(001) marcasite-type CrSb$_2$ surface, film thickness 6.3 Å / DFT-r2SCAN (remark: not the ground state) / density of states within about 0.2 eV of the Fermi level: 0.448 states/eV per atom / spin polarisation near the Fermi level: 24.22 % / largest spin moment on one atom: 3.809 μB
SrSn2P2 (P-3m1) / DFT-PBEsol / lowest optical phonon at the zone centre (negative if imaginary): 37.76 cm⁻¹